{"formula": "CuCrO2", "sg": "Cmcm", "xc": "MACE-MPA-0 (machine-learned potential)", "remark": "doubtful: it relaxed to a cell whose proportions differ from the given one's by over 8%", "unit cell volume (16 atoms) [Å³]": 184.2}
{"formula": "tetragonal Cs₂CdMgI₂Br₄", "sg": "I4/mmm", "xc": "MACE-MPA-0+D3(BJ) (machine-learned potential)", "unit cell volume [Å³]": 710.1, "number of atoms in the cell": 20}